DFT results

Calculations on NbPZr [P-62m, no. 189] with r2SCAN yield a cell volume of 153.5 Å³ and a number of atoms in the cell of 9.